Calculated properties

According to r2SCAN+U+rVV10, C$_{10}$H$_{32}$CoN$_6$O$_{16}$S$_2$ (P$\bar{1}$) has an electron DOS mass m$_{de}$ of 10 mₑ, a 300 K effective density of conduction-band states N$_C$ of 8e+20 cm^-3, an energy difference from the first conduction band to the next with the same spin of 0.06 eV, a separation between E$_c$↑ and E$_c$↓ of 0.00 eV, a valence-band hole effective mass of 42 mₑ and a m$_h$* (DOS) of 8.6 mₑ.
At the DFT-r2SCAN level, ZnRh$_7$ (Fm$\bar{3}$m) shows a ΔH$_f$ of -0.09 eV/atom.
At the rev-vdW-DF2 level, ordered NiS$_{0.5}$Se$_{1.5}$ (C2/m) shows a V/N of 17.2 Å³/atom.
At the PET-OMat-S (machine-learned potential) level, GaAu$_2$Mg (P6$_3$/mmc) (+1.5% biaxial strain in the (11-20) plane) shows a total energy per atom referenced to zero strain of 3.264 meV/atom and an average in-plane stress (σ$_{xx}$ + σ$_{yy}$)/2 (tensile > 0) of 1.774 GPa.
As measured, unstrained WO3 (P21/c) has a smallest direct gap of 3.5 eV (direct optical gap, photoelectrochemical). According to DFT-HSE06, WO$_3$ (Pm$\bar{3}$m) (+4.5% shear strain between [110] and [001]) has a calculated smallest direct gap of 2.679 eV, a total energy per atom referenced to zero strain of 6.675 meV/atom and a tangential stress of 3.500 GPa.
According to DFT-r2SCAN, PtYGeSi (Cmcm) has a shear modulus of 44.8 GPa, a Young's modulus E of 120 GPa, a Poisson's ratio of 0.34, a volumetric mass density of 8.50 g/cm^3, a bulk modulus of elasticity of 121 GPa and an A^U of 0.23.
According to DFT-r2SCAN, a (100)-oriented Li$_3$La$_2$B$_3$O$_9$ surface (P2$_1$/c) has a surface energy σ of 0.82 J/m^2.
At the DFT-r2SCAN level, ZnRhNbMg (F$\bar{4}$3m) shows a V/N of 15.3 Å³/atom.